Simulation summary

## ordered Pt2AgSe0.5S2.5 (No. 8)
WC results
remark: doubtful: it includes the strain energy of another functional's geometry
enthalpy of mixing ΔH_mix from the P-3m1 end members Pt2AgSe3 and Pt2AgS3: 3.325 meV/atom